| formula | symmetry | theory | m*<sub>DOS</sub> (electrons, G0W0) [m_e] |
|---|---|---|---|
| InSbSe | Pnma | G0W0 from r2SCAN, with spin-orbit coupling where it matters, at 300 K | 0.27 |